Calculated properties

Crystal, Space group, Case, Method, Remark, Result
Rb2U3SnS8, R3m, -, r2SCAN+rVV10, -, other spins edge below the valence band top 1.24 eV; other spins edge above the conduction band bottom 0.67 eV
YAl7N8, Cm, -, r²SCAN, -, largest longitudinal e 1.57 C/m²; largest longitudinal d 8.2 pC/N; largest shear d 11.5 pC/N; size of hydrostatic d 1.1 pC/N; largest longitudinal g 76.4 mV m/N; largest thickness coupling k2 8.3 %
NiPd2Sb4, C2/m, -, r²SCAN, -, quadrupole coupling size (Pd) 42.4 MHz; highest NQR line (Pd) 12.2 MHz
Al10Si2O19, Pm, start: r²SCAN, GW (G0W0@r2SCAN), -, calculated band gap 7.56 eV
monoclinic arsenic triselenide, P21/c, 600 K, r2SCAN+rVV10, -, median speed (heat carriers along the worst direction) 1.0 km/s; median lifetime (heat carriers along the worst direction) 8.4 ps
Ir (001)/LaAlO3 (11−20) (rhombohedral perovskite structure) stack, -, -, r2SCAN+rVV10 with HSE06 band edges, -, electron barrier 2.01 eV
Sc(AsF6)F2, P21/c, -, r2SCAN+rVV10, -, calculated least direct gap 5.93 eV
Sc2Pd6Pt, Fmmm, -, r²SCAN, -, formation energy -0.74 eV/atom
Rb2KNaI4, P2/m, -, r2SCAN shifted to the HSE06 gap + spin-orbit coupling, -, onset of direct absorption at 1 per μm 4.49 eV; calculated onset above band gap 0.03 eV; onset of direct absorption at 10 per μm 5.61 eV; direct absorption at 589 nm 0.00 per μm; efficiency of an ideal solar cell 0.5 μm thick by direct absorption 0.0 %
Pt7InGe2, I4/mmm, -, r²SCAN, -, quadrupole coupling size (Ge) 3.47 MHz; highest NQR line (Ge) 0.578 MHz
Cs3CdIn3Br8, R-3m, -, r2SCAN+rVV10, -, "electrons per atom (filled shells, In 5p) 0.8; electrons per atom (filled shells, Br 4p) 5.6; band centre from the valence band top (filled shells, Br 4p) -2.12 eV"
MgTiRhZn, F-43m, -, r²SCAN, -, reflectance (450 nm) 52 %; reflectance (550 nm) 56 %; reflectance (633 nm) 54 %; reflectance (650 nm) 55 %
KZn13, Fm-3c, -, r²SCAN, -, nearest neighbours (Zn–Zn) 2.56 Å; nearest neighbours (K–Zn) 3.53 Å
Ta4NbSe10, R3m, -, r2SCAN+rVV10, -, states at the Fermi level per eV per atom of its element (Ta 5d) 1.01; states at the Fermi level per eV per atom of its element (Nb 4d) 0.80; states at the Fermi level per eV per atom of its element (Se 4p) 0.13
Cs2CaMg2S4, C2/m, -, GGA-PBEsol, -, bulk modulus 30 GPa
Cu2MoO4, Fddd, -, HSE, -, calculated band gap 2.06 eV
K3WF8, Cmc21, -, r2SCAN+U, -, field gradient Vzz (W) 41.7 ×10²¹ V/m²; field gradient's asymmetry (W) 0.00
HoPdSn, P-62m, (10-10)-oriented surface, r²SCAN, -, surface energy 1.29 J/m2
YNiP, P63/mmc, -, r²SCAN, -, mean interband ε2 from 800 to 2500 nm 18
a-Zr0.53Sr0.47O1.17N0.24, -, -, r2SCAN with HSE06's shift, a learned potential made the glass, calculated Tauc gap 3.799 eV; refractive index at 633 nm 2.057
BaY2ZnO5, Pnma, at 600 K, r²SCAN, -, cubic forces at classical thermal displacements percent of harmonic 21; four phonon percent of heat carrying phonons scattering 15; tunnelling percent of conductivity 40
calcium zirconium borate, R-3, -, r²SCAN, -, electron density of states mass 4.4 m_e; effective density of conduction states at 300 K 2.3e+20 per cm³; distance to the next conduction band 0.34 eV; hole mass 2.4 m_e; hole density of states mass 5.1 m_e; effective density of valence states at 300 K 2.9e+20 per cm³
La4PtCu3, Pmm2, -, r²SCAN, -, mean Bader charge (La) 1.25 e; mean Bader charge (Pt) -1.74 e; mean Bader charge (Cu) -1.08 e
KZn2TlSb2, P-3m1, -, r2SCAN+rVV10, -, quadrupole coupling size (Zn) 32.0 MHz; highest NQR line (Zn) 9.61 MHz; field gradient Vzz (Tl) 0.85 ×10²¹ V/m²; field gradient's asymmetry (Tl) 0.00; field gradient Vzz (Sb) -3.90 ×10²¹ V/m²; field gradient's asymmetry (Sb) 0.00
InGa4As2Sb3, R3m, -, r²SCAN, -, lowest optical phonon at the zone centre (negative if imaginary) 34.26 cm⁻¹
Mo2Ru3Ni3, P-6m2, -, PET-OMat-S (machine-learned potential), -, formation energy -0.03 eV/atom
Ba3Pd8Pt, R-3m, -, r²SCAN, -, elastic constant (C11) 134 GPa; elastic constant (C12) 81.7 GPa; elastic constant (C13) 75.8 GPa; elastic constant (C33) 152 GPa; elastic constant (C44) 34.6 GPa; elastic constant (C14) 7.7 GPa
Zr2TiAu, P4/mmm, -, AM05, without LO-TO splitting, highest zone-center phonon frequency 246 cm-1
RuIrGa2, P4/mmm, -, MS1, doubtful, mean Fermi velocity 6.877 10⁵ m/s
TiCu2Ga7, I4/mmm, -, r²SCAN, -, shear modulus 36 GPa; Young's modulus 96 GPa
Y2MgCoO6, P21/c, -, r2SCAN+U, -, elastic constant (C11) 291 GPa; elastic constant (C12) 140 GPa; elastic constant (C13) 117 GPa; elastic constant (C22) 268 GPa; elastic constant (C23) 121 GPa; elastic constant (C33) 303 GPa
Li2O2, C2/m, "(001) surface, ending in Li over O, from the bulk band edges", HSE, -, surface electron affinity 0.43 eV